First-principles data

| Formula | Space group | System | Method | Remark | Result |
|---|---|---|---|---|---|
| ZnGeAs₂(101) covered by Cr₂AlC(101̄0) | - | - | r2SCAN+rVV10 with HSE06 band edges | this method failed a lab check: a barrier's change between two metals on one substrate | n-type SBH 0.65 eV; p-type SBH 0.38 eV |
| Sc₄TaC₄ (101̄) | C2/m, no. 12 | - | DFT (r2SCAN) | - | electron work function 3.6 eV |
| Rh(BF₄)F₂ | P2₁/m, no. 11 | - | DFT (r2SCAN) | - | net magnetic moment μ 0.0 Bohr magnetons per atom |
| NbMo₄ | R3̄m, no. 166 | - | DFT (PBEsol) | - | lowest ω_opt(Γ) (< 0 if imaginary) 205.3 cm-1 |
| Ga₅N₃As₂ | R3m, no. 160 | biaxial ε∥ = +1%, (101̄0) plane | DFT (PBEsol) | - | strain-induced change in total energy 2.187 meV per atom; mean in-plane stress σ∥ (positive = tensile) 2.279 GPa |
| K₂TiF₈ | C2/m, no. 12 | - | DFT (r2SCAN) | - | n(K 3p) per atom summed over filled states 6.0; DOS-weighted average of E − E_VBM over occupied K 3p states -9.14 eV; n(Ti 3d) per atom summed over filled states 1.8; DOS-weighted average of E − E_VBM over occupied Ti 3d states -2.31 eV; n(F 2p) per atom summed over filled states 5.4; DOS-weighted average of E − E_VBM over occupied F 2p states -1.43 eV |
| PbCd2O4 | Pbam | - | DFT (r2SCAN) | - | mh* along a 1.2 mₑ; hole effective mass along c 3.0 mₑ; mh* (∥ b) 18 mₑ |
| ordered ScTiGe₀.₅Si₀.₅ | P4mm, no. 99 | - | DFT (r2SCAN) | - | Fermi-level density of states 0.44 per eV per atom |
| CaYO(BO₃) | Pnma, no. 62 | - | DFT (r2SCAN) | - | n(Y 4d) per atom summed over filled states 1.2; DOS-weighted average of E − E_VBM over occupied Y 4d states -2.13 eV; n(B 2p) per atom summed over filled states 1.0; DOS-weighted average of E − E_VBM over occupied B 2p states -4.14 eV; n(O 2p) per atom summed over filled states 5.0; DOS-weighted average of E − E_VBM over occupied O 2p states -2.10 eV |
| Cs₄AgAuP₂ | C2/m, no. 12 | - | r2SCAN+rVV10 | - | energy above the hull (EAH) 0.0 meV per atom; E_coh 2.67 eV/atom; density 5.55 g cm⁻³; ΔEf with SOC -0.517 eV/atom |
| BaGe₂As₂ | P4₂mc, no. 105 | - | r2SCAN with spin–orbit coupling | - | SOC-induced valence-band spin splitting 0.00 meV; energy separation of the spin-split conduction bands 13 meV |
| Na₂TlGaSe₆ | Cm, no. 8 | - | DFT (PBEsol) | doubtful: the gap is so narrow that the bands may be crossed or inverted | theoretical minimum direct energy gap 0.059 eV |